Simulation summary

Within PET-OMAD-S (machine-learned potential), La4Te2SeS5 (space group P1) is found to have a volume of the unit cell of 305.2 Å³, a number of formula units Z of 1 and a volume per atom of 25.43 Å³.
Within r2SCAN+rVV10+SOC, rhombohedral MgHg2ZnTe4 (space group R3m) is found to have a unit cell volume (hexagonal axes) of 781.2 Å³ and a number of formula units Z of 3.
rhombohedral LaInS2 (space group R-3m) was studied in r2SCAN+rVV10, where its cell volume V (hexagonal axes) equals 342.5 Å³ and its number of formula units Z equals 3.
ZnSO4·7H2O (space group P212121) was studied in vdW-DF2, where its unit cell volume (108 atoms) equals 1014 Å³.
Within HSE06, triclinic Cu2AlGaSSe3 (space group P1) is found to have a unit cell volume (8 atoms) of 169.7 Å³.
Ag2LiAsSe4 (space group I-4) was studied in SevenNet-0 (machine-learned potential), where its unit cell volume (16 atoms) equals 417.5 Å³.
Within PBE, KSb (space group P21/c) is found to have a cell volume (Z = 8) of 634.2 Å³.
orthorhombic Sc3Ni2Zn9 (space group Immm) was studied in r2SCAN, where its unit cell volume equals 427.6 Å³ and its number of atoms in the cell equals 28.